Computed values

## MgHf2Ni2 in P4/mbm
PBEsol+DMFT results
electronic heat capacity coefficient γ: 7.850 mJ/(mol K²)

## hexagonal CuGe2Zr6 in P-62m, No. 189
PBEsol+DMFT results
electronic heat capacity coefficient γ: 23.148 mJ/(mol K²)

## tetragonal Co2NdP2 (101) surface in I4/mmm, No. 139, 3.5 Å slab
PBEsol+DMFT results
electronic heat capacity coefficient γ: 23.290 mJ/(mol K²)

## tetragonal MoSn2 in I4/mcm, No. 140
PBEsol+DMFT results
electronic heat capacity coefficient γ: 4.380 mJ/(mol K²)